Calculated properties

1. Ge5Si11 in P1, Sb on Ge's site, site 1a at 0.49 0.43 0.69, in the growth that favours it most: r2SCAN with HSE06 band edges (remark: further charges may be stable) E_form (E_F at midgap) 0.70 eV
2. VPuTlO6 in C2: r²SCAN electron effective mass 20.00 m_0
3. C10H8Cl2N2S2Sn in C2/c: r2SCAN+rVV10 electron effective mass 4.40 m_0
4. WLi2O4 in Fd-3m: LMBJ calculated smallest valence-to-conduction band gap at the same k-point 5.926 eV
5. YUO4 in R-3m: r2SCAN+U per-atom electron population of the occupied O(2p) states 4.7, occupied O 2p band center relative to the valence band maximum -3.59 eV
6. farringtonite-type Co3(PO4)2 in P21/c: r2SCAN+U rms vibrational amplitude of cobalt along a single axis at T = 298 K 0.085 Å, rms vibrational amplitude of phosphorus along a single axis at T = 298 K 0.074 Å, rms vibrational amplitude of oxygen along a single axis at T = 298 K 0.096 Å
7. CrRb5Cl8 in Cmmm: HSE06 highest Cr on-site moment magnitude within atom-centered spheres 2.79 μB
8. Al4CdAs4Se in R3m, (11-20)-oriented surface: HSE06, as a correction to r2SCAN+rVV10 surface IP_HSE06 5.78 eV, HSE06 electron affinity of the most stable surface 3.60 eV
9. Sn2CoBr6 in C2/c: r2SCAN+U+rVV10 absolute value of the spin moment μ_S at the Co site (SOC included) 2.61 μB
10. AuCu3-type Tl3La: r²SCAN average volume per atom 28.8 Å^3/atom
11. Ti2TeS6 in C2/m: r2SCAN+rVV10 (remark: without LO-TO splitting) highest-frequency Γ mode without LO–TO splitting 365 1/cm
12. zinc-blende ZnSe: r2SCAN+rVV10 elongation of the equilibrium morphology 1, Wulff shape flatness 1, fractional area of the dominant set of symmetry-equivalent faces on the Wulff polyhedron 98 %, surface energy weighted by Wulff facet area fractions 0.56 J/m², formation energy ΔE_f for a 5 nm crystallite -0.725 eV/atom, sphericity of the equilibrium crystal shape 0.91 [measured: surface energy = 0.6 J/m² ((110) face, fracture energy, fracture experiments)]
13. monoclinic Cu2SiS3: r²SCAN electron Fröhlich parameter α_e 0.361, polaron binding energy E_pol (electron) 17 meV, electron polaron effective mass 0.73 m_0, hole–LO-phonon Fröhlich coupling α_h 0.384, polaronic binding energy of a hole 18 meV, average energy of the polar longitudinal-optic modes 47 meV
14. C9H3Cl3N4O5 in P21: r2SCAN+rVV10 per-atom electron population of the occupied N(2p) states 2.6, occupied N 2p band center relative to the valence band maximum -4.71 eV, per-atom electron population of the occupied Cl(3p) states 5.0, occupied Cl 3p band center relative to the valence band maximum -1.96 eV
15. SnCdCu2Se2S2 in C2, Sn-site Co: r2SCAN with HSE06 band edges number of unpaired electrons in the 0 charge state 1, number of unpaired electrons in the -1 charge state 4
16. CsOH·3H2O in P21/c, Cs-site Sr, defect formation energy minimized over growth conditions: r2SCAN+rVV10 with HSE06 band edges formation energy (charge +1, Fermi level at VBM) -2.05 eV, formation energy (charge 0, Fermi level at VBM) 4.08 eV